First-principles data

According to r2SCAN meta-GGA, Sm3TaO7 (space group #20) has a high-frequency relative permittivity of 4.31, an ionic dielectric constant ε_ion of 18.8, a refractive index (RI) of 2.08, a Δn of 0.039, a reflectivity below the band gap of 0.122 and an αel of 19.5 Å³ per formula unit. According to r2SCAN meta-GGA, La3Sb5O12 (space group #217) has an E_hull of 0.0 meV/atom, a cohesive energy per atom of 5.30 eV/atom, a D_calc of 5.77 g cm⁻³ and a formation energy E_f calculated with spin–orbit coupling (SOC) of -2.359 eV/atom. At the r2SCAN meta-GGA level, Ba3Gd4O9 (space group R3) shows an effective mass of holes in the a–b plane of 7.8 m0 and a m*h,∥c of 3.8 m0. At the r2SCAN meta-GGA level, NiPt14Sb (space group Cmmm) shows a size of the spin moment per nickel atom with spin-orbit interaction included of 0.94 Bohr magnetons. At the r2SCAN+rVV10 with HSE06 band edges level, Pm-3n V3Sn(111) on Fd-3m C(111), fit 3 (remark: this method failed a lab check: a barrier's change between two metals on one substrate) shows an n-type Schottky barrier height of 3.80 eV and a p-type Schottky barrier height of 1.50 eV. At the vdW-DF-cx level, a (001) slab of RbClF (space group #139) (9.2 Å thick film) shows a surface ionization potential (IP) of 5.8 eV. At the r2SCAN with hybrid band edges level, the interface between a-Pr0.9Sc0.1O1.5 and single-layer MoS2 (remark: a learned potential made the glass; this method failed its lab check; 4f levels left out) shows a ΔEc (Pr0.9Sc0.1O1.5 relative to MoS2) of 3.476 eV and a ΔEv (hole barrier) of -0.607 eV. At the the study of doping limits (r2SCAN, against HSE06's band edges) level, CsIn8As7Te2 (space group P-4m2) shows an n-type dopability limit below the conduction-band minimum (CBM) of -0.98 eV. According to r2SCAN meta-GGA, GeTe2F12 (space group Pnnm) has an electron Fröhlich coupling constant of 6.28, a valence-band Fröhlich constant of 10.8 and an average LO phonon energy of 39 meV. According to r2SCAN meta-GGA, La6FeIn2 (space group #139) has a ħω_p (intraband, unscreened) of 2.58 eV, a smallest principal value of unscreened ħω_p of 2.10 eV, an energy of the lowest plasmon mode of 10.76 eV, a solar absorptance αs (opaque) of 42 %, a visible light transmittance of a 10 nm film of 20 % and a width of the hyperbolic frequency range of 0.00 eV. At the HSE06 hybrid DFT level, Ba2YCoO5 (space group #4) shows a maximum absolute local magnetic moment on Co (atomic-sphere integration) of 2.78 Bohr magnetons and a maximum absolute local magnetic moment on O (atomic-sphere integration) of 0.32 Bohr magnetons. According to r2SCAN+rVV10 shifted to the HSE06 gap, ScAgPo2 (space group #164) has a refractive index at 589 nm (E ⊥ c) of 3.82 and a refractive index nc at 589 nm of 4.33. At the r2SCAN meta-GGA level, Mg3ZnS4 (space group #215) shows a specific isochoric heat capacity cv at T = 298 K of 0.659 J/(g K). At the r2SCAN+rVV10 level, monoclinic silicon monoarsenide (at 300 kelvin) shows a median phonon group velocity (heat-carrying modes, minimum-κ direction) of 0.84 km s⁻¹ and a median relaxation time of heat-carrying phonons along the lowest-κ direction of 77 ps. According to DFT (PBEsol), Hf2RhAl3 (space group #166) (remark: without LO-TO splitting) has a top zone-centre optical mode of 478 cm⁻¹. At the HSE06 hybrid DFT level, CaAuCuSi2 (space group I-4m2) (on the lattice of CaNiCuSi2) shows an electronic DOS in a window of about ±0.2 eV centered on the Fermi energy of 0.238 states/eV per atom. According to r2SCAN meta-GGA, a neutral Ca vacancy (next to 3 Au, 1 Ca and 12 Pd) in Ca3Pd8Au (space group Cm) (36-atom cell, from the pure elements) has a defect formation enthalpy ΔHf of 3.9 eV. At the r2SCAN meta-GGA level, Rb4KReO6 (space group #12) shows a per-atom electron population of the occupied Rb(4p) states of 5.9, a Rb 4p-band center vs. VBM (occupied states) of -9.96 eV, a per-atom electron population of the occupied K(3p) states of 6.0, a K 3p-band center vs. VBM (occupied states) of -12.86 eV, a per-atom electron population of the occupied Re(5d) states of 3.8 and a Re 5d-band center vs. VBM (occupied states) of -4.18 eV. According to PET-OMat-S (machine-learned potential), molybdenum triboride (MoB3) (space group #12) has a volume of 9 Å³/atom. At the HSE06 + spin-orbit coupling level, holes in Fe2P-type Pt2Ge (space group P-62m) shows a S at carrier concentration 1e+18 cm⁻³ and T = 600 K of 5 μV/K, a S at carrier concentration 1e+19 cm⁻³ and T = 600 K of 5 μV/K, a S at carrier concentration 1e+20 cm⁻³ and T = 600 K of 5 μV/K and a S at carrier concentration 1e+21 cm⁻³ and T = 600 K of 5 μV/K. According to DFT-LDA, Sc5Ti4N7 (space group #12) has a G-modulus of 148 GPa and an E of 357 GPa. At the r2SCAN meta-GGA level, LiSbS2 (space group #15) shows an absolute value of the nuclear quadrupole coupling constant of antimony of 284 MHz, a highest Sb NQR frequency of 76.7 MHz, a zz component of the S electric-field-gradient tensor in its principal axis system of 10.4 ×10²¹ V/m², a sulfur electric field gradient (EFG) asymmetry parameter of 0.92, an absolute value of the nuclear quadrupole coupling constant of sulfur of 17.5 MHz and a highest S NQR frequency of 9.93 MHz. According to r2SCAN+U, BaV(AsO4)2 (space group #12) (remark: has imaginary modes) has a largest imaginary phonon frequency of -15 cm⁻¹ and a maximum phonon frequency of 937 cm⁻¹. At the optB86b-vdW level, rhombohedral silver antimony ditelluride shows a net spin moment of 0.0 μ_B/atom. At the r2SCAN meta-GGA level, BaAg2In3 (space group #63) shows an intensity reflection coefficient at 450 nm of 64 %, an intensity reflection coefficient at 550 nm of 62 %, an intensity reflection coefficient at 633 nm of 62 % and an intensity reflection coefficient at 650 nm of 62 %. According to r2SCAN+rVV10, C4H4ON2S (space group #2) has a ⟨V_Bader⟩(C) of 8.4 Å3, a ⟨V_Bader⟩(H) of 4.1 Å3, a ⟨V_Bader⟩(O) of 18.0 Å3, a ⟨V_Bader⟩(N) of 13.3 Å3 and a ⟨V_Bader⟩(S) of 30.2 Å3. At the r2SCAN meta-GGA level, Sr(OH)2 (space group Pnma) shows an energy separation between the two highest valence bands of 0.00 eV. At the DFT (PBEsol) level, InAu2Sb (space group P4/mmm) (-0.5% uniaxial strain along [100]) (remark: doubtful: the k-mesh, or the interpolation on it, may be too coarse) shows a strain-induced change in total energy of 0.088 meV/atom and a uniaxial normal stress (compression negative) of -0.175 GPa. According to r2SCAN meta-GGA, Zr2V17 (space group #166) has a local magnetic moment on Zr of -0.05 Bohr magnetons. At the r2SCAN meta-GGA level, CoNi12Ga3 (space group P4/mmm) shows a local magnetic moment on Co of 2.10 Bohr magnetons. According to r2SCAN+rVV10, K6HgSe4 (space group #186) has a bulk-to-shear modulus ratio of 2.36, a longitudinal elastic wave velocity (vl) of 3.11 km s⁻¹, a shear wave velocity of 1.62 km s⁻¹, a Debye-averaged speed of sound of 1.81 km s⁻¹, a Debye temperature (ΘD) of 168 K and a κ_min of 0.34 W/m·K. According to r2SCAN meta-GGA, Ba3Zn4Al4 (space group #217) has an ωp of 3.48 eV, an rms Fermi velocity ⟨v_F²⟩^(1/2) of 4.93 ×10⁵ m/s and an electrical resistivity times electron MFP of 21.1 ×10⁻¹⁶ Ω m².